DFT results

compound	symmetry	theory	result
Sr2Ir	P-3m1	optB86b-vdW	cell volume V (Z = 1) 109.3 Å³; volume per atom 36.42 Å³
AgAl5Se8	P-42m	r2SCAN+rVV10	cell volume V 342.9 Å³; number of formula units Z 1; volume per atom 24.49 Å³
LiVIrAl	F-43m	optB86b-vdW	cell volume V 211.7 Å³; number of atoms in the cell 16; volume per atom 13.23 Å³
PtAlCrSe4	P2/m	r2SCAN+rVV10	cell volume V 612.9 Å³; number of atoms in the cell 28